Computed values

crystal, space group, theory, computed band-gap energy [eV]
K2COS2·2H2O, P1, hybrid DFT (HSE06), 3.86
AgScTe2, "R-3m, no. 166", r²SCAN+rVV10, 0.55